DFT results

| formula | space group | case | method | result |
|---|---|---|---|---|
| Cs2LiFe3F12 | R-3m, #166 | - | HSE06 | maximum absolute site-projected moment within Fe spheres 4.06 Bohr magnetons; maximum absolute site-projected moment within F spheres 0.14 Bohr magnetons |
| Cu3PS4 | P-43m | - | r2SCAN | η_Q(S) 0.00; S quadrupolar coupling constant C_Q (absolute value) 31.3 MHz; highest zero-field quadrupole resonance frequency of the S nuclei 15.7 MHz |
| CaPdGa | P-62m, #189 | - | r2SCAN | R(450 nm) 47 %; R(550 nm) 64 %; R(633 nm) 66 %; R(650 nm) 66 % |
| Ag2Mn3(P2O7)2 | P-1, #2 | - | r2SCAN+U | ΔE_f -2.19 eV per atom |
| LaMn2B6 | Immm, #71 | - | r2SCAN | C44 210 GPa; C55 176 GPa; C66 187 GPa |
| LaAuZn2In | I-4m2, #119 | (1 0 0) slab, 4.4 Å film | AM05 | theoretical bandgap energy 0.00 eV |
| Na3Lu(CO3)3 | Ama2, #40 | - | r2SCAN | theoretical bandgap energy 5.69 eV |
| NbCrSi | P-62m, #189 | - | r2SCAN | ΔE_f -0.46 eV per atom |